With r2SCAN+rVV10, we obtain for cubic PbTiO3 (100) on a Bi2TeO6 (010) substrate a work of separation of 1.67 J/m², a shortest distance across of 1.99 Å and an interface dipole of -0.70 eV.